Li3Al(BO3)2 (P-1) was studied in DFT (r2SCAN), where its one-dimensional rms displacement of Li atoms at 298 K equals 0.113 angstrom, its one-dimensional rms displacement of Al atoms at 298 K equals 0.077 angstrom, its one-dimensional rms displacement of B atoms at 298 K equals 0.080 angstrom and its one-dimensional rms displacement of O atoms at 298 K equals 0.093 angstrom.
La2ZrS5 (Pnma) was studied in DFT (r2SCAN), where its one-dimensional rms displacement of La atoms at 298 K equals 0.084 angstrom, its one-dimensional rms displacement of Zr atoms at 298 K equals 0.078 angstrom and its one-dimensional rms displacement of S atoms at 298 K equals 0.089 angstrom.